Calculated properties

We ran mBEEF on Zr2PtNiSi2 [R3m] and found that its cell volume (hexagonal axes, 18 atoms) is 311.9 Å³ and its volume per atom is 17.33 Å³. We ran r²SCAN+rVV10 on CaIn$_2$S$_4$ [Cccm, no. 66] and found that its cell volume is 670.6 Å³, its number of atoms in the cell is 28 and its volume per atom is 23.95 Å³. When AuAg3 [Cmmm] is calculated with MACE-MPA-0 (machine-learned potential), the cell volume is 143.6 Å³ and the number of formula units Z is 2. We ran r²SCAN+rVV10 on RaAm$_2$Si$_2$S$_8$ [Cc, no. 9] and found that its cell volume is 1282 Å³, its number of atoms in the cell is 52 and its volume per atom is 24.66 Å³.